## AlLu₂Si₂ in Immm, orthorhombic
PBEsol results
unit cell volume (10 atoms): 185.1 Å³

## Mg2NbO4 in Imma
MACE-MPA-0 (machine-learned potential) results
cell volume (28 atoms): 327.4 Å³

## Ru₃VTe₆ in R3̄, rhombohedral
BEEF-vdW results
conventional cell volume (hexagonal axes, Z = 3): 694.6 Å³

## Ti2Hf3WC3 in P3m1
r²SCAN results
volume of the conventional unit cell (Z = 1): 131.3 Å³

## NaSbTe₂ in C2/c, monoclinic
PET-OMat-S (machine-learned potential) results
volume of the unit cell (Z = 4): 552.3 Å³

## Ag₅CuTi₄ in Amm2, orthorhombic
PET-OMat-S (machine-learned potential) results
conventional cell volume (Z = 2): 338.8 Å³

## wurtzite aluminum antimonide
r²SCAN results
unit cell volume: 117.8 Å³
number of formula units Z: 2

## ZrTiO₄ (zirconium titanate) in I4̄m2, tetragonal
PBE results
conventional cell volume (12 atoms): 157.4 Å³
volume per atom: 13.12 Å³